With r2SCAN meta-GGA, we obtain for MoLaN3 in Ama2 a cell volume V (Z = 4) of 325.4 Å³. With r2SCAN meta-GGA, we obtain for NbTa2TiGe4 in I-4m2 a cell volume V of 284.2 Å³ and a number of atoms in the cell of 16. With r2SCAN+rVV10, we obtain for PdGeAs2 in P212121 a cell volume V (Z = 8) of 599.7 Å³. Calculations on SnSi3 in P-4m2 with SevenNet-l3i5 (machine-learned potential) yield a cell volume V of 95.84 Å³ and a number of formula units Z of 1. Calculations on Zr2SrBaO6 in Amm2 with MACE-MPA-0 (machine-learned potential) yield a cell volume V of 302.5 Å³ and a number of formula units Z of 2. With HISS, we obtain for scandium niobate in Pnc2 a cell volume V (12 atoms) of 137.8 Å³. With r2SCAN+SOC, we obtain for CuIn2Pt3 in P-3m1 a cell volume V (6 atoms) of 100.4 Å³. With MACE-MPA-0 (machine-learned potential), we obtain for thortveitite-type indium disilicate a cell volume V of 273.7 Å³, a number of atoms in the cell of 22 and a volume per atom of 12.44 Å³.